Computed values

## CaNiP2O7 (space group P-1), temperature: 300
DFT-PBEsol results
relative contribution of four-phonon processes to the scattering of heat-carrying modes at 300 K, from the Boltzmann transport equation with the PBEsol functional: 15.3 %
MFP above which phonons contribute half of κ_L at 300 K from the Boltzmann transport equation with PBEsol: 5.8 nm